compound, space group, method, result
MnCo5Ga2, "I4/mmm, tetragonal", r2SCAN with spin–orbit coupling, total spin magnetisation (μ₀M_spin) 1.31 T
lanthanum copper oxysulfide, "P4/nmm, tetragonal", HSE, net magnetization 0.00 μB/atom
SrGeO2S, Cmcm, HSE, computed energy band gap 4.21 eV
rock-salt lutetium monotelluride, "Fm-3m, cubic", GGA-PBEsol, net magnetization 0.00 μB/atom